Calculated properties

We ran DFT-PBEsol on PbSn₄Te₅ (space group I4/mmm) and found that its volume of the unit cell (20 atoms) is 631.3 Å³.

We ran PET-OMat-S (machine-learned potential) on Ga4SbP3 (space group P63mc) and found that its unit-cell volume is 367.1 Å³ and its number of formula units Z is 2.

When AlCoGa (space group P4₂/mmc) is calculated with DFT-PBEsol, the volume of the unit cell (Z = 2) is 87.86 Å³.

We ran r²SCAN+rVV10 on AgBa (space group P6₃/mmc) and found that its conventional cell volume (8 atoms) is 327.8 Å³ and its volume per atom is 40.97 Å³.

When ordered Rb₀.₅Li₀.₅H (space group P4/mmm) is calculated with PET-OMAD-S (machine-learned potential), the unit cell volume (4 atoms) is 75.63 Å³.

When Ni15Zn4Ge (space group P4/mmm) is calculated with DFT (r2SCAN), the volume of the conventional unit cell (Z = 1) is 220.6 Å³ and the volume per atom is 11.03 Å³.

We ran DFT-PBE on As₄Ga₂In₄NP (space group C222) and found that its cell volume is 588.0 Å³ and its number of atoms in the cell is 24.

We ran r²SCAN+SOC on Au₃Pt₄Zn (space group Fmm2) and found that its conventional cell volume (Z = 4) is 506.8 Å³.

When LuScC3N6 (space group R3) is calculated with PET-OMAD-S (machine-learned potential), the conventional cell volume (hexagonal axes, 33 atoms) is 466.2 Å³ and the volume per atom is 14.13 Å³.

When AuGaNiPd (space group Pmmm) is calculated with OFR2, the volume of the unit cell (4 atoms) is 55.73 Å³.

When 4H-carborundum (space group P6₃mc) is calculated with SevenNet-l3i5 (machine-learned potential), the volume of the conventional unit cell is 83.94 Å³ and the number of formula units Z is 4.

When MgZn2O3 (space group Immm) is calculated with DFT (r2SCAN), the unit cell volume (12 atoms) is 115.3 Å³ and the volume per atom is 9.606 Å³.

When Ag₂Mg (space group Fd3̄m) is calculated with DFT (r2SCAN), the cell volume V (24 atoms) is 462.8 Å³ and the volume per atom is 19.28 Å³.

We ran SevenNet-0 (machine-learned potential) on CNTaV (space group R3m) and found that its volume of the unit cell (hexagonal axes, Z = 3) is 121.7 Å³ and its volume per atom is 10.14 Å³.

When Ag₂CuSbSe₄ (space group Pmm2) is calculated with DFT-PBEsol, the unit cell volume (8 atoms) is 199.7 Å³.

When PtRh₃ (space group Cmmm) is calculated with DFT (r2SCAN), the cell volume V (Z = 2) is 112.9 Å³ and the volume per atom is 14.11 Å³.